Calculated properties

* PtAu2Hg (space group Cmm2): r2SCAN+D3(BJ) volume of the unit cell (Z = 2) 138.9 Å³, volume per atom 17.36 Å³
* In4NPAs2 (space group Pmm2): DFT (PBEsol) volume of the unit cell (Z = 1) 189.8 Å³
* K3RbCd2Cl4Br4 (space group #38): DFT (r2SCAN) volume of the unit cell 900.6 Å³, number of formula units Z 2
* Hf6AgAs2 (space group #189): DFT (r2SCAN) volume of the unit cell (9 atoms) 177.0 Å³
* LiAgCl2 (space group #115): DFT (r2SCAN) volume of the unit cell (4 atoms) 92.96 Å³
* Sc2N (space group #186): r2SCAN+D3(BJ)-ATM volume of the unit cell 95.25 Å³, number of formula units Z 2
* Mg2RuO4 (space group #64): SevenNet-0 (machine-learned potential) volume of the unit cell (Z = 4) 321.2 Å³, volume per atom 11.47 Å³
* Ta2NbWRu2 (space group #65): DFT (r2SCAN) volume of the unit cell 192.8 Å³, number of atoms in the cell 12, volume per atom 16.07 Å³
* InGaS2 (space group #186): r2SCAN+D3(BJ) volume of the unit cell 190.6 Å³, number of formula units Z 2, volume per atom 23.83 Å³
* PdPtMn2 (space group #216): MACE-MPA-0 (machine-learned potential) (remark: not the ground state) volume of the unit cell 241.0 Å³, number of formula units Z 4
* ThGa2 (space group I41/amd): DFT (r2SCAN) volume of the unit cell (12 atoms) 266.0 Å³
* L12 LaPd3: r2SCAN+SOC volume of the unit cell (Z = 1) 74.14 Å³
* Al2Se3 (space group Cc): AM05 volume of the unit cell 504.7 Å³, number of formula units Z 4, volume per atom 25.24 Å³
* ordered In0.5Al0.5N (space group #156): DFT (PBEsol) volume of the unit cell 206.6 Å³, number of atoms in the cell 16
* ordered Ta0.875Nb0.125 (space group #139): DFT (r2SCAN) volume of the unit cell 288.8 Å³, number of atoms in the cell 16
* FeAl4 (space group #87): DFT (r2SCAN) volume of the unit cell 137.6 Å³, number of formula units Z 2, volume per atom 13.76 Å³
* LiPaI6 (space group #5): r2SCAN+rVV10 volume of the unit cell 641.0 Å³, number of atoms in the cell 16, volume per atom 40.06 Å³
* Hf4GaS8 (space group #216): PET-OMat-S (machine-learned potential) volume of the unit cell 1143 Å³, number of formula units Z 4
* ZnHg3Te4 (space group Amm2): hybrid DFT (HSE06) volume of the unit cell 568.7 Å³, number of formula units Z 2, volume per atom 35.54 Å³
* Pb3(AsO4)2 (space group #14): DFT (r2SCAN) volume of the unit cell (Z = 2) 400.1 Å³
* PdAg2Sn4 (space group #12): OFR2 volume of the unit cell 306.6 Å³, number of formula units Z 2, volume per atom 21.90 Å³
* NaLi2BiI6 (space group R3): DFT (PBEsol) volume of the unit cell (hexagonal axes) 1031 Å³, number of formula units Z 3, volume per atom 34.37 Å³
* Zn2LaTaN4 (space group #119): DFT (PBEsol) volume of the unit cell 206.4 Å³, number of atoms in the cell 16
* Sc5In2Al (space group I4/mmm): DFT (r2SCAN) volume of the unit cell (Z = 2) 355.8 Å³